First-principles data

With DFT (PBEsol), we obtain for Sc2InGaAl2N6 (P1, no. 1) a volume of the conventional unit cell (Z = 2) of 246.1 Å³.
Calculations on ErWB$_4$ (P6/mmm, hexagonal) with r2SCAN meta-GGA yield a volume of the conventional unit cell (Z = 1) of 59.10 Å³.
With PET-OMAD-S+D3(BJ) (machine-learned potential), we obtain for GaAlNP (P3m1) a volume of the conventional unit cell of 58.57 Å³ and a number of atoms in the cell of 4.
Calculations on In5P2As3 (I-4m2) with PBEsol+D3(BJ) yield a volume of the conventional unit cell of 532.6 Å³ and a number of formula units Z of 2.
With HSE06 hybrid DFT, we obtain for KTlBaZn$_2$Si$_2$Te$_8$ (P222, orthorhombic) a volume of the conventional unit cell of 501.4 Å³ and a number of atoms in the cell of 15.
With PET-MAD-S 1.6 (machine-learned potential), we obtain for Ga$_2$GeTe (I$\bar{4}$2d, tetragonal) a volume of the conventional unit cell of 422.5 Å³, a number of atoms in the cell of 16 and a volume per atom of 26.41 Å³.
With r2SCAN meta-GGA, we obtain for La$_2$Cu$_4$Al$_3$Sn (P$\bar{4}$m2, tetragonal) a volume of the conventional unit cell (10 atoms) of 193.5 Å³.
With PET-OMat-S (machine-learned potential), we obtain for FePt$_2$ (I4$_1$/amd, tetragonal) a volume of the conventional unit cell (Z = 8) of 350.4 Å³ and a volume per atom of 14.60 Å³.